| compound | symmetry | theory | result |
|---|---|---|---|
| RbN2 | I4/mmm | r2SCAN | unit cell volume 128.4 Å³; number of formula units Z 2 |
| skutterudite iridium triantimonide | - | MS2 | cell volume (32 atoms) 801.0 Å³ |
| triclinic Sr2IrCoO6 | #2 | PBE+U | cell volume (20 atoms) 253.8 Å³; volume per atom 12.69 Å³ |
| orthorhombic SnSi3CGe3 | #25 | PBE | unit cell volume (8 atoms) 159.8 Å³ |
| rhombohedral Li2Ca2MgSn2Te6 | #166 | r2SCAN | cell volume V (hexagonal axes, Z = 3) 1148 Å³ |
| tetragonal Au2ZnSnS4 | #121 | vdW-DF3-opt2 | conventional cell volume 364.0 Å³; number of atoms in the cell 16 |
| orthorhombic CaMgRh2N2 | #69 | PBEsol | unit cell volume (Z = 8) 679.7 Å³ |
| tetragonal HfRuCuSi2 | #119 | HSE06 | conventional cell volume (10 atoms) 145.1 Å³ |
| NiMn2GaO6 | P1 | r2SCANh | cell volume V (10 atoms) 95.70 Å³ |
| W5Si3-type Cr5Si3 | - | r2SCAN | unit cell volume (Z = 4) 390.7 Å³ |
| tetragonal CaMnF4 | #140 | CHGNet 0.3.0 (machine-learned potential) | volume of the unit cell (24 atoms) 325.6 Å³ |
| orthorhombic MnCH3PO3·H2O | #62 | r2SCAN+rVV10 | unit cell volume 472.8 Å³; number of formula units Z 4 |
| tetragonal Al3AsSb2 | #119 | AM05 | unit cell volume (12 atoms) 328.7 Å³; volume per atom 27.39 Å³ |
| orthorhombic NbVCo | #63 | r2SCAN | volume of the conventional unit cell 330.0 Å³; number of atoms in the cell 24 |
| tetragonal KTl2ScF6 | #87 | r2SCAN | unit-cell volume (Z = 2) 359.8 Å³ |
| cubic Ni3Pb | #221 | PBEsol | cell volume (4 atoms) 52.70 Å³ |
| tetragonal Zr8Cu | #139 | r2SCAN+D3(BJ) | volume of the unit cell (18 atoms) 386.1 Å³ |
| orthorhombic Ca10Ge16B6O51 | #32 | rVV10 | volume of the conventional unit cell (166 atoms) 1952 Å³ |
| tetragonal CaRhSiN | #129 | LDA | cell volume V 120.5 Å³; number of formula units Z 2 |
| orthorhombic BaAl2HfO6 | #44 | PBEsol | unit cell volume (20 atoms) 215.9 Å³; volume per atom 10.80 Å³ |
| trigonal Sc2InN3 | #164 | PBEsol | unit cell volume 69.92 Å³; number of atoms in the cell 6; volume per atom 11.65 Å³ |
| tetragonal CePd6Bi | #107 | r2SCAN | volume of the unit cell 281.0 Å³; number of atoms in the cell 16 |
| cubic GdNi4In | #216 | AM05+U | unit cell volume (24 atoms) 339.3 Å³; volume per atom 14.14 Å³ |
| Al7PSb6 | I-4m2 | r2SCAN | volume of the unit cell (28 atoms) 786.5 Å³; volume per atom 28.09 Å³ |